Computed values

## GaRuLa3 in Pnma, No. 62
DFT-r2SCAN results
La 5d orbital occupancy per atom: 2.2
centroid of the occupied La 5d PDOS (EF = 0): -1.67 eV
La 4f orbital occupancy per atom: 0.2
centroid of the occupied La 4f PDOS (EF = 0): -1.53 eV
Ru 4d orbital occupancy per atom: 7.3
centroid of the occupied Ru 4d PDOS (EF = 0): -2.19 eV

## Al4CoNd in Pmma, No. 51
DFT-r2SCAN results
remark: metallic, and in good metals electrons carry most of the heat
electronic thermal conductivity LσT at 300 K (Wiedemann–Franz): 11 W/m-K
K/μ: 1.36
vl: 6.28 km/s
shear wave velocity: 3.83 km/s
Debye velocity: 4.23 km/s
TD: 485 K
κL,min: 1.1 W/m-K

## Ba2MgWO6(110) [Fm-3m]/Y3Al5O12(110) [Ia-3d] stack
r2SCAN+rVV10 with HSE06 band edges results
valence-band offset (Ba2MgWO6 minus Y3Al5O12): -0.02 eV
conduction-band offset (Ba2MgWO6 minus Y3Al5O12): -1.98 eV

## InZn3LaSr in P3m1, No. 156
DFT-PBEsol results
K0: 45 GPa